Q: What does DFT (LDA) give for Pb2HgSn2S5 (space group R-3m)?
A: The cell volume V (hexagonal axes) is 689.4 Å³ and the number of formula units Z is 3.

Q: What does r²SCAN+D3(BJ) give for La2Ag3In (space group Cm, No. 8)?
A: The unit cell volume is 296.8 Å³, the number of atoms in the cell is 12 and the volume per atom is 24.74 Å³.

Q: What does DFT-r2SCAN give for Ta2Ge (space group I4/mcm)?
A: The unit cell volume (Z = 4) is 200.8 Å³.

Q: What does DFT-HSE06 give for diniobium carbide (Nb2C) (space group Pnnm, No. 58)?
A: The cell volume V (6 atoms) is 82.81 Å³.

Task: estimate the r²SCAN+rVV10 result for marcasite-type iron diphosphide.
Answer: unit-cell volume 75.00 Å³ and number of atoms in the cell 6

Q: What does DFT-r2SCAN give for hexagonal antiperovskite Ba3SbN (space group P63/mmc)?
A: The cell volume (10 atoms) is 333.4 Å³ and the volume per atom is 33.34 Å³.

Q: What does DFT-r2SCAN give for Cs2RuI6 (space group Fm-3m, No. 225)?
A: The volume of the conventional unit cell (Z = 4) is 1524 Å³.

Q: What does DFT-PBEsol give for SnCdSSe (space group P2/m)?
A: The unit cell volume (Z = 2) is 184.0 Å³.